{"formula": "Cr₂Rh₃Zn", "sg": "P4/mmm", "xc": "GGA-PBEsol", "unit-cell volume (6 atoms) [Å³]": 79.04, "volume per atom [Å³]": 13.17}
{"formula": "Sm₂Ti₂O₅S₂", "sg": "I4/mmm", "xc": "optB88-vdW", "conventional cell volume [Å³]": 339.7, "number of formula units Z": 2}
{"formula": "Fe₁₃Pt₃", "sg": "Amm2", "xc": "r²SCAN", "unit cell volume [Å³]": 404.8, "number of formula units Z": 2}
{"formula": "TaSbO5", "sg": "Amm2", "xc": "SCAN", "volume of the conventional unit cell (14 atoms) [Å³]": 190.4, "volume per atom [Å³]": 13.60}
{"formula": "Ca₂La₄PdPt₅", "sg": "I4/mmm", "xc": "GGA-PBEsol", "unit-cell volume [Å³]": 542.9, "number of formula units Z": 2, "volume per atom [Å³]": 22.62}
{"formula": "Cu₅ScO₄", "sg": "P-3m1", "xc": "r²SCAN", "unit-cell volume (80 atoms) [Å³]": 1030}
{"formula": "Ge₂H₆O₂S", "sg": "Cmcm", "xc": "HSE06+D3", "conventional cell volume (44 atoms) [Å³]": 634.0}
{"formula": "Nb₂TiWC₄", "sg": "P3m1", "xc": "MACE-MPA-0 (machine-learned potential)", "volume of the unit cell (Z = 1) [Å³]": 101.8}
{"formula": "MnCdZn₂", "sg": "I4/mmm", "xc": "GGA-PBEsol", "unit cell volume [Å³]": 121.9, "number of atoms in the cell": 8, "volume per atom [Å³]": 15.24}
{"formula": "KNa₂P", "sg": "Pmmn", "xc": "r²SCAN", "unit cell volume (8 atoms) [Å³]": 222.4, "volume per atom [Å³]": 27.80}
{"formula": "Mg₃Hf₃Tl₂", "sg": "Amm2", "xc": "LDA", "unit cell volume (16 atoms) [Å³]": 329.7}
{"formula": "WOsPt", "sg": "Ama2", "xc": "r²SCAN", "unit-cell volume [Å³]": 178.7, "number of atoms in the cell": 12, "volume per atom [Å³]": 14.89}